Calculated properties

r²SCAN gives BaCuMgF7 (P2_1/c) (at a temperature of 300 K) a κ_L of 2.3 W/m·K, a lattice thermal conductivity κ_pure of isotopically pure material of 2.3 W/m·K, a lattice contribution to the thermal conductivity with 100 nm grains of 1.8 W/m·K, a thermal diffusivity α (lattice only) of 0.84 mm²/s, a heat capacity at constant volume (C_v) of 2.75 MJ/(m³ K) and a heat-capacity-weighted anharmonic linewidth (% of frequency) of 2.3.
r²SCAN gives Sr2Sb2O5 (Pnma) (at a temperature of 600 K) a κ_L of 1.6 W/m·K, a lattice thermal conductivity κ_pure of isotopically pure material of 1.6 W/m·K, a lattice contribution to the thermal conductivity with 100 nm grains of 1.3 W/m·K, a thermal diffusivity α (lattice only) of 0.76 mm²/s, a heat capacity at constant volume (C_v) of 2.14 MJ/(m³ K) and a heat-capacity-weighted anharmonic linewidth (% of frequency) of 5.9.
r²SCAN gives ScAlCO (P6_3mc) (at a temperature of 600 K) a κ_L along a of 12 W/m·K, a lattice thermal conductivity along the b axis of 12 W/m·K and a LTC along the c-axis of 10 W/m·K.
r2SCAN+U gives ordered W0.5Mo0.5O2 (Cmmm) (at a temperature of 600 K) a κ_L along a of 12 W/m·K, a lattice thermal conductivity along the b axis of 12 W/m·K and a LTC along the c-axis of 29 W/m·K.
r²SCAN predicts that PbFCl-type PrOCl (P4/nmm) (at 300 K) has a κ_L along a of 7.7 W/m·K, a lattice thermal conductivity along the b axis of 7.7 W/m·K and a LTC along the c-axis of 2.2 W/m·K.
r2SCAN+rVV10 gives AgInGeS4 (I-4) (at 300 K) a κ_L along a of 1.8 W/m·K, a lattice thermal conductivity along the b axis of 1.8 W/m·K and a LTC along the c-axis of 2.0 W/m·K.
r²SCAN predicts that TiW7 (Im-3m) (at a temperature of 600 K) (remark: metallic, and in good metals electrons carry most of the heat; by r2SCAN, their part is 130 W/(m K) at 300 K; the lattice part leaves out scattering by electrons, so may be too high) has a κ_L of 34 W/m·K, a lattice thermal conductivity κ_pure of isotopically pure material of 36 W/m·K, a lattice contribution to the thermal conductivity with 100 nm grains of 20 W/m·K, a thermal diffusivity α (lattice only) of 13 mm²/s, a heat capacity at constant volume (C_v) of 2.58 MJ/(m³ K) and a heat-capacity-weighted anharmonic linewidth (% of frequency) of 0.25.
r2SCAN+rVV10 predicts that BaMnSe2 (P21/c) (at 300 K) has a κ_L of 1.5 W/m·K, a lattice thermal conductivity κ_pure of isotopically pure material of 1.6 W/m·K, a lattice contribution to the thermal conductivity with 100 nm grains of 1.2 W/m·K, a thermal diffusivity α (lattice only) of 1.2 mm²/s, a heat capacity at constant volume (C_v) of 1.29 MJ/(m³ K) and a heat-capacity-weighted anharmonic linewidth (% of frequency) of 2.1.
r²SCAN gives CaCu3Ga2Sb2O12 (Pn-3) (at a temperature of 600 K) a κ_L of 4.4 W/m·K, a lattice thermal conductivity κ_pure of isotopically pure material of 4.4 W/m·K, a lattice contribution to the thermal conductivity with 100 nm grains of 3.5 W/m·K, a thermal diffusivity α (lattice only) of 1.2 mm²/s, a heat capacity at constant volume (C_v) of 3.70 MJ/(m³ K) and a heat-capacity-weighted anharmonic linewidth (% of frequency) of 3.6.
r²SCAN predicts that Cu2(PO4)(OH) (P21/c) (at 300 K) has a LTC along the c-axis of 1.4 W/m·K.
r²SCAN predicts that NaSr2AlP3 (C2/m) (at a temperature of 600 K) has a κ_L of 0.74 W/m·K, a lattice thermal conductivity κ_pure of isotopically pure material of 0.74 W/m·K, a lattice contribution to the thermal conductivity with 100 nm grains of 0.67 W/m·K, a thermal diffusivity α (lattice only) of 0.44 mm²/s, a heat capacity at constant volume (C_v) of 1.69 MJ/(m³ K) and a heat-capacity-weighted anharmonic linewidth (% of frequency) of 8.0.
r²SCAN gives titanite-type CaSi2O5 (at a temperature of 600 K) a κ_L along a of 5.1 W/m·K, a lattice thermal conductivity along the b axis of 5.4 W/m·K and a LTC along the c-axis of 6.3 W/m·K.
r²SCAN predicts that Ca2MgMoO6 (P2_1/c) (at a temperature of 600 K) has a κ_L of 2.8 W/m·K, a lattice thermal conductivity κ_pure of isotopically pure material of 2.8 W/m·K, a lattice contribution to the thermal conductivity with 100 nm grains of 2.4 W/m·K, a thermal diffusivity α (lattice only) of 0.83 mm²/s, a heat capacity at constant volume (C_v) of 3.35 MJ/(m³ K) and a heat-capacity-weighted anharmonic linewidth (% of frequency) of 5.4.
r²SCAN predicts that RbGd2CuS4 (Cmcm) (at 600 K) has a κ_L of 1.5 W/m·K, a lattice thermal conductivity κ_pure of isotopically pure material of 1.5 W/m·K, a lattice contribution to the thermal conductivity with 100 nm grains of 1.2 W/m·K, a thermal diffusivity α (lattice only) of 0.87 mm²/s, a heat capacity at constant volume (C_v) of 1.70 MJ/(m³ K) and a heat-capacity-weighted anharmonic linewidth (% of frequency) of 4.6.
r2SCAN+U gives ilmenite-type NiMnO3 (R-3) (at 300 K) a κ_L of 25 W/m·K, a lattice thermal conductivity κ_pure of isotopically pure material of 25 W/m·K, a lattice contribution to the thermal conductivity with 100 nm grains of 12 W/m·K, a thermal diffusivity α (lattice only) of 7.9 mm²/s, a heat capacity at constant volume (C_v) of 3.14 MJ/(m³ K) and a heat-capacity-weighted anharmonic linewidth (% of frequency) of 0.80.
r2SCAN+rVV10 predicts that MnGa2TeSe3 (P1) (at a temperature of 300 K) has a κ_L of 5.4 W/m·K, a lattice thermal conductivity κ_pure of isotopically pure material of 5.5 W/m·K, a lattice contribution to the thermal conductivity with 100 nm grains of 2.9 W/m·K, a thermal diffusivity α (lattice only) of 3.6 mm²/s, a heat capacity at constant volume (C_v) of 1.50 MJ/(m³ K) and a heat-capacity-weighted anharmonic linewidth (% of frequency) of 0.93.